r2SCAN predicts that β-lithium antimonide has a volume of the unit cell of 279.3 Å³, a number of atoms in the cell of 16 and a volume per atom of 17.46 Å³. PET-OMat-S (machine-learned potential) predicts that A-site-ordered perovskite Mn4Cu3CaO12 has a unit-cell volume of 403.5 Å³ and a number of formula units Z of 2. PBEsol predicts that NiCoGeSi [Pmc2_1, #26] has a cell volume of 98.01 Å³ and a number of atoms in the cell of 8. HSE06 predicts that Pd2Sn3 [P-3m1] has a conventional cell volume of 107.0 Å³ and a number of atoms in the cell of 5. PET-OMat-S (machine-learned potential) predicts that NbTa2Hf9O3 [P-3m1, #164] has a cell volume V (Z = 1) of 263.5 Å³. MACE-MPA-0 (machine-learned potential) gives CuBa2O4 [Fmmm, #69] a unit cell volume (Z = 4) of 432.2 Å³. PBE+D3(BJ) predicts that Pb3Si2GeCl18 [R32, #155] has a unit cell volume (hexagonal axes) of 2149 Å³ and a number of atoms in the cell of 72. MACE-MPA-0 (machine-learned potential) predicts that CuCdO2 [R3m, #160] has a volume of the conventional unit cell (hexagonal axes, 12 atoms) of 170.8 Å³. r2SCAN gives CuZn4Sr [Cmmm, #65] a unit cell volume of 212.4 Å³ and a number of atoms in the cell of 12. LDA predicts that monoclinic tungsten dioxide [P2_1/c, #14] has a unit cell volume of 129.6 Å³, a number of formula units Z of 4 and a volume per atom of 10.80 Å³. r2SCAN+U predicts that Sr2NiSe3O9 [P-1, #2] has a volume of the conventional unit cell of 450.0 Å³, a number of atoms in the cell of 30 and a volume per atom of 15.00 Å³. PBE gives NiSi2 [Fm-3m] a unit cell volume of 161.5 Å³ and a number of atoms in the cell of 12. r2SCAN predicts that Ir4Rh4Zn4AlIn3 [P-43m] has a unit-cell volume of 234.0 Å³ and a number of formula units Z of 1. PBE predicts that Al2Ta [Fm-3m, #225] has a cell volume (Z = 4) of 245.5 Å³. PBEsol predicts that FeIrLaB2 [I-4m2, #119] has a cell volume V of 143.7 Å³ and a number of atoms in the cell of 10. PET-OMAD-S (machine-learned potential) predicts that SnAu3Cu2 [Cmmm, #65] has a cell volume V of 193.3 Å³ and a number of atoms in the cell of 12. LDA gives Ag5SbS4 [Cmc2_1, #36] (remark: it relaxed far from the starting structure) a cell volume V of 758.0 Å³, a number of formula units Z of 4 and a volume per atom of 18.95 Å³. r2SCAN predicts that Ag6SiO8S [I4_1/amd, #141] has a conventional cell volume (Z = 4) of 867.8 Å³. PBEsol gives Al5Ni2IrCo2 [Amm2, #38] a unit cell volume (20 atoms) of 239.4 Å³ and a volume per atom of 11.97 Å³. r2SCAN predicts that KO3Cl [Pnma, #62] has a unit cell volume of 337.3 Å³, a number of formula units Z of 4 and a volume per atom of 16.87 Å³. r2SCAN predicts that cubic indium germanate has a unit cell volume (88 atoms) of 923.1 Å³ and a volume per atom of 10.49 Å³. PBEsol gives PbIn2Cl6 [R3, #146] a unit-cell volume (hexagonal axes, Z = 3) of 766.8 Å³. PET-OMat-S (machine-learned potential) predicts that Ag [Im-3m] has a unit cell volume of 35.81 Å³ and a number of atoms in the cell of 2. SevenNet-l3i5+D3(BJ) (machine-learned potential) gives ZnRe2O8 [P-3m1] a cell volume V (Z = 1) of 180.4 Å³. PET-OMat-S (machine-learned potential) gives Hf2BiNaO6 [I-42m, #121] a volume of the conventional unit cell (Z = 2) of 267.4 Å³. r2SCAN gives KNaPb4Bi2Se4S4 [P2/m] a volume of the conventional unit cell of 450.2 Å³ and a number of formula units Z of 1. r2SCAN predicts that Ti2WO6 [C2, #5] (remark: doubtful) has a volume of the unit cell of 375.7 Å³ and a number of formula units Z of 2. r2SCAN predicts that 21R-silicon carbide has a cell volume (hexagonal axes, Z = 21) of 433.6 Å³. PBE gives GaScN2 [P-6m2] a unit cell volume of 50.69 Å³ and a number of formula units Z of 1. PBE gives PtSi [F-43m] a cell volume (Z = 4) of 160.0 Å³. SevenNet-l3i5+D3(BJ) (machine-learned potential) predicts that AuAsP2S7 [C2, #5] has a volume of the unit cell (22 atoms) of 492.0 Å³ and a volume per atom of 22.36 Å³. PBE predicts that Ta3SbO10 [Amm2, #38] has a conventional cell volume (Z = 2) of 491.8 Å³ and a volume per atom of 17.57 Å³.